| crystal | symmetry | functional | remark | result |
|---|---|---|---|---|
| orthorhombic AlGa₃P₂As₂ | Fmm2, No. 42 | WC | - | unit-cell volume 695.9 Å³; number of formula units Z 4; volume per atom 21.75 Å³ |
| monoclinic La₆As₂P₃Te | C2/m, No. 12 | PBEsol | - | unit-cell volume (Z = 2) 677.3 Å³; volume per atom 28.22 Å³ |
| Mg4Cu3AgSb4 | P-43m | PET-OMAD-S (machine-learned potential) | - | unit-cell volume (12 atoms) 243.1 Å³; volume per atom 20.26 Å³ |
| Ni4Sn5Ge3 | P-43m | LDA | - | unit-cell volume 211.0 Å³; number of formula units Z 1; volume per atom 17.58 Å³ |
| tetragonal SnZnAu₂Te₄ | I-4, No. 82 | PET-OMAD-S (machine-learned potential) | - | unit-cell volume 495.4 Å³; number of formula units Z 2; volume per atom 30.96 Å³ |
| Cs3Cr2Cl9 | P63/mmc | r2SCAN+U+rVV10 | - | unit-cell volume 786.0 Å³; number of formula units Z 2 |
| rhombohedral As₃O₃S | R-3, No. 148 | r2SCAN | - | unit-cell volume (hexagonal axes) 737.1 Å³; number of atoms in the cell 42 |
| PbZrS3 | Pnma | PBE | - | unit-cell volume (20 atoms) 503.8 Å³ |
| cubic manganese telluride (MnTe) | F-43m, No. 216 | TM | not the ground state | unit-cell volume (8 atoms) 247.8 Å³ |
| hexagonal InMn₂Sb | P-6m2, No. 187 | SevenNet-l3i5 (machine-learned potential) | - | unit-cell volume (Z = 3) 233.2 Å³ |
| AgAl5 | P4/mmm | SCAN+rVV10 | - | unit-cell volume (6 atoms) 96.24 Å³ |
| hexagonal HfGa₂O₅ | P6₃/mmc, No. 194 | r2SCAN | - | unit-cell volume (Z = 2) 186.7 Å³ |